First-principles data

KZnP (space group P6_3/mmc), P vacancy diffusion, ion charge: -3, path: the easiest by r²SCAN on a learned potential's paths => Em 1.83 eV
PaNb3O6 (space group R-3), temperature: 300, grain: 50 by r²SCAN => c-axis phonon thermal conductivity κph at T = 300 K (Boltzmann transport equation, r²SCAN meta-GGA) 8.96 W/m·K